First-principles data

Calculations on an aluminum-for-zinc substitution in CdZnTe2 (P-4m2) (under the most favorable growth conditions for the defect) with r²SCAN+rVV10 with HSE06 band edges yield a defect formation energy of the +1 charge state for EF at the valence band edge of -0.86 eV, a defect formation energy of the 0 charge state for EF at the valence band edge of 0.94 eV and a defect formation energy of the -1 charge state for EF at the valence band edge of 3.29 eV.
With r²SCAN with HSE06 band edges, we obtain for O vacancy in Ba3Lu4O9 (R32) (site 9d at 0.55 0 0, in the growth that favours it most) (remark: further charges may be stable; The perfect crystal gains by a distortion that a defect or a carrier set off in another calculation, so it is probably unstable at 0 K, and these numbers are for the undistorted form; From another starting structure this defect rearranged the whole cell, so a lower form exists, its energies are upper limits, and its levels may be wrong) a defect formation energy of the +2 charge state for EF at the valence band edge of -5.69 eV, a defect formation energy of the +1 charge state for EF at the valence band edge of -2.72 eV and a defect formation energy of the 0 charge state for EF at the valence band edge of 1.17 eV.
With r²SCAN+rVV10 with HSE06 band edges, we obtain for a carbon monovacancy in C20H14N2O8 (P-1) (chemical potentials from equilibrium with the compound's decomposition products, position 2i, (x, y, z) = (0.1, 0.98, 0.46)) (remark: further charges may be stable) a defect formation energy of the 0 charge state for EF at the valence band edge of 0.45 eV.
Calculations on a zirconium-for-lanthanum substitution in Ba2LaBiO6 (C2/m) (under the most favorable growth conditions for the defect) with r²SCAN with HSE06 band edges yield a defect formation energy of the +2 charge state for EF at the valence band edge of -1.65 eV and a defect formation energy of the +1 charge state for EF at the valence band edge of -1.69 eV.